First-principles data

Formula & Symmetry & System & Theory & Remark & Result \\
\hline
Ta2SnO6 & #15 & under 5 GPa & DFT (r2SCAN) & doubtful & mean electron mass 1.53 electron masses \\
CoFeAl & #107 & - & BEEF-vdW & - & energy of formation -0.3 eV per atom \\
Ag2CuPuCl8 & #2 & - & r2SCAN+rVV10 & - & nearest neighbours (Cu–Cl) 2.30 Å; nearest neighbours (Ag–Cl) 2.59 Å; nearest neighbours (Pu–Cl) 2.59 Å \\
Zr2W3B3 & P2/m & - & DFT (r2SCAN) & - & density 11.99 g/cm³; energy above competing phases 105 meV/atom; cohesive energy 7.25 eV/atom; states at Fermi level 0.31 per eV per atom \\
Mg2Pd5Sb & #55 & - & DFT (r2SCAN) & - & volume 16 Å³ per atom \\
Ca7ZnTi8Te8O48 & #149 & - & r2SCANh & - & net moment 0.0 μB per atom \\
Zr3GaO & #63 & - & DFT (r2SCAN) & - & mean phonon frequency (Zr) 170 cm-1; mean phonon frequency (Ga) 176 cm-1; mean phonon frequency (O) 380 cm-1 \\
Nb2RhIrSn2 & #6 & - & DFT (r2SCAN) & - & hole mass (along b) 0.51 m_e; hole mass (along [10−1]) 0.52 m_e; hole mass (at 26° from the normal to the bc plane) 0.73 m_e \\
K2ZnSnSe4 & #121 & - & DFT (r2SCAN) & - & volume 28 Å³ per atom \\
CaLa7Sc8O24 & Pm & - & DFT (r2SCAN) & - & bulk modulus 163 GPa \\
P63/mcm Ti5Si3(10-10) on Pm-3m VRh3(110) & - & - & r2SCAN+rVV10 & - & work of separation 5.60 J/m²; shortest distance across 2.31 Å; contact potential -0.32 eV \\
MgAu2ZnGa & #156 & - & DFT (r2SCAN) & - & plasma frequency 6.13 eV; rms Fermi velocity 10.8 ×10⁵ m/s; resistivity times mean free path 14.6 ×10⁻¹⁶ Ω m²; lowest plasma frequency 6.09 eV; highest plasma frequency 6.15 eV; resistivity times mean free path along best axis 14.5 ×10⁻¹⁶ Ω m² \\